We ran PET-OMAD-S+D3(BJ) (machine-learned potential) on La<sub>3</sub>ScS<sub>6</sub> (space group P3m1, no. 156) and found that its unit cell volume is 231.5 Å³, its number of formula units Z is 1 and its volume per atom is 23.15 Å³.
We ran DFT-PBE on L10 PdHg and found that its unit cell volume is 36.00 Å³ and its number of formula units Z is 1.
We ran AM05 on CsErZnTe<sub>3</sub> (space group Cmcm, no. 63) and found that its unit cell volume (24 atoms) is 857.0 Å³ and its volume per atom is 35.71 Å³.
When Sc2SbBi (space group P63/mmc) is calculated with DFT-r2SCAN, the unit cell volume (Z = 2) is 212.1 Å³.